| Crystal | Space group | Theory | Result |
|---|---|---|---|
| Mg₅Li | P6̄2m | DFT (LDA) | unit cell volume 126.1 Å³; number of atoms in the cell 6 |
| Li₄MgInSn₄ | P4/mmm | DFT-r2SCAN | volume of the unit cell 211.7 Å³; number of formula units Z 1 |
| Ba | Im-3m | DFT (LDA) | unit-cell volume 107.6 Å³; number of atoms in the cell 2; volume per atom 53.79 Å³ |
| Pb2AlGaSn2H2 | P3m1 | MACE-MPA-0 (machine-learned potential) | unit cell volume 348.6 Å³; number of formula units Z 2 |
| Y₂Sc₂C₃ | I2₁3 | r2SCAN+rVV10 | volume of the unit cell (Z = 4) 443.5 Å³ |
| RbMgLiTe₂ | I4̄m2 | DFT-PBEsol | unit cell volume 311.6 Å³; number of atoms in the cell 10 |
| InAlO₃ | R3 | DFT-PBEsol | conventional cell volume (hexagonal axes, 30 atoms) 325.9 Å³ |
| Na₂Mg₂Si₂O₇ | P3̄1m | DFT-HSE06 | conventional cell volume 139.2 Å³; number of formula units Z 1 |
| Mg2ZnO3 | P-3m1 | DFT-r2SCAN | volume of the conventional unit cell 56.49 Å³; number of atoms in the cell 6 |
| HfMo₄C₅ | R3̄m | DFT-PBEsol | unit cell volume (hexagonal axes) 313.5 Å³; number of atoms in the cell 30 |
| TiTa₂O₆ | P4₂/mnm | r2SCAN+U+rVV10 | volume of the unit cell (Z = 2) 210.1 Å³ |
| GaAl3N4 | Cm | DFT-PBEsol | cell volume 171.0 Å³; number of formula units Z 2; volume per atom 10.69 Å³ |
| PbZn₃SSe₃ | Pmm2 | PET-MAD-S 1.6 (machine-learned potential) | unit cell volume (8 atoms) 201.3 Å³; volume per atom 25.17 Å³ |
| CuGeO₃ | C2/m | r2SCAN+U+rVV10 | conventional cell volume 738.0 Å³; number of formula units Z 12; volume per atom 12.30 Å³ |
| In₂Ge₂O₇ | Fd3̄m | r2SCAN+D3(BJ)-ATM | cell volume V (88 atoms) 918.9 Å³; volume per atom 10.44 Å³ |
| NiCuAl | P3m1 | SevenNet-0 (machine-learned potential) | unit cell volume (Z = 1) 37.53 Å³ |
| antifluorite Na₂Te | - | PBEsol+D3(BJ) | conventional cell volume (Z = 4) 358.0 Å³ |
| MgSc₄Zr | P4/mmm | DFT-PBEsol | unit cell volume 138.2 Å³; number of atoms in the cell 6 |
| IrCuGa₄ | P4/mmm | DFT-r2SCAN | unit cell volume 98.80 Å³; number of atoms in the cell 6 |
| C₂CdN₂Se₂ | P2₁/c | PET-MAD-S 1.6+D3(BJ) (machine-learned potential) | unit cell volume 282.1 Å³; number of formula units Z 2 |
| HgZn3STe3 | R3m | SevenNet-l3i5 (machine-learned potential) | volume of the conventional unit cell (hexagonal axes) 694.5 Å³; number of formula units Z 3 |
| MnRuP | Pnma | DFT-r2SCAN | cell volume 161.9 Å³; number of formula units Z 4 |
| Ti₁₅C₈ | Cm | DFT-r2SCAN | volume of the unit cell (Z = 2) 593.9 Å³ |
| ordered Rb₀.₅K₀.₅F | Fm3̄m | DFT-HSE06 | volume of the conventional unit cell 294.4 Å³; number of atoms in the cell 16 |
| B1 SrO | - | DFT-PBEsol | conventional cell volume 134.4 Å³; number of formula units Z 4 |
| Na₂Cd₂ZrO₅ | P1̄ | DFT-HSE06 | unit cell volume (20 atoms) 255.0 Å³; volume per atom 12.75 Å³ |
| Sn2BiTaO6 | R-3 | MACE-MPA-0 (machine-learned potential) | volume of the unit cell (hexagonal axes, Z = 3) 469.4 Å³; volume per atom 15.65 Å³ |
| LiCeEuSe3 | Cmcm | r2SCAN+rVV10 | unit cell volume 619.2 Å³; number of formula units Z 4 |
| KNaCe2Br8 | P2/m | r2SCAN+U | unit-cell volume (12 atoms) 448.2 Å³ |
| CaBe₂O₃ | Aea2 | DFT-r2SCAN | unit cell volume 219.4 Å³; number of formula units Z 4 |
| Nb₅Mo₄ | P3̄m1 | TM | cell volume 150.1 Å³; number of atoms in the cell 9; volume per atom 16.68 Å³ |
| InSbSe | Pm | HSE06+D3 | volume of the conventional unit cell 204.2 Å³; number of atoms in the cell 6 |